Simulation summary

MnTiN2 in Pna21 by r²SCAN → net magnetic moment 0.00 μB/formula unit
LuNi2B2C in I4/mmm by AM05 → net magnetic moment 0.00 μB/formula unit
TiAl3-type VPd3 by LDA → net magnetic moment 0.00 μB/formula unit
tetragonal NbFe4P2 in P42/mnm by r²SCAN → net magnetic moment 8.78 μB/formula unit